HSE06 run on chromium monophosphide (CrP) (space group No. 109), using the VP cell parameters finished: magnetization M = 0.70 Bohr magnetons per atom